| crystal | space group | method | formation enthalpy [eV atom⁻¹] |
|---|---|---|---|
| rhombohedral MnGe2Te4 | R-3m | r²SCAN+U+rVV10 | -0.18 |